Formula; Space group; Theory; Remark; Result
rhombohedral Ba₂PCl; R3̄m; r²SCAN; -; "unit-cell volume (hexagonal axes) 427.1 Å³; number of formula units Z 3; volume per atom 35.59 Å³"
vacancy-ordered double perovskite Cs₂PbCl₆; -; MACE-MPA-0 (machine-learned potential); -; "unit-cell volume (36 atoms) 1311 Å³; volume per atom 36.42 Å³"
rhombohedral TaS₂; R3̄m; r2SCAN+D3(BJ); -; "unit-cell volume (hexagonal axes) 351.3 Å³; number of atoms in the cell 18"
trigonal LaZrSbO₆; P312; r²SCAN; -; "unit-cell volume 130.8 Å³; number of atoms in the cell 9"
CsGaP; Immm; HSEsol; -; unit-cell volume (12 atoms) 383.3 Å³
monoclinic ScGa₂N₃; Cm; GGA-PBEsol; -; unit-cell volume (24 atoms) 295.3 Å³
rhombohedral GaInO₃; R32; MACE-MPA-0 (machine-learned potential); -; "unit-cell volume (hexagonal axes, 30 atoms) 346.5 Å³; volume per atom 11.55 Å³"
Au2AgZn; P4/mmm; r2SCAN+D3(BJ); -; unit-cell volume (Z = 1) 64.65 Å³
orthorhombic Mn₃Fe; Immm; r²SCAN; -; unit-cell volume (8 atoms) 100.6 Å³
hexagonal ZnO; P6₃mc; GGA-PBE; -; "unit-cell volume (12 atoms) 148.8 Å³; volume per atom 12.40 Å³"
β-CrPO₄; -; r²SCAN; not the ground state; "unit-cell volume 247.0 Å³; number of atoms in the cell 24"
tetragonal Sc₂GaAlN₄; I4̄; AM05; -; "unit-cell volume 201.5 Å³; number of atoms in the cell 16; volume per atom 12.60 Å³"
CsBaI3; Cmcm; r2SCAN+rVV10; -; "unit-cell volume 1012 Å³; number of atoms in the cell 20"
InGaAl8As8Sb2; Pm; GGA-PBEsol; -; "unit-cell volume 492.1 Å³; number of atoms in the cell 20"
hexagonal ZrMoS₄; P6̄m2; PBE+D3(BJ); -; "unit-cell volume 115.8 Å³; number of atoms in the cell 6"
orthorhombic Sn₂ZnS₂Se; Imm2; PET-OMat-S (machine-learned potential); -; "unit-cell volume (12 atoms) 340.7 Å³; volume per atom 28.39 Å³"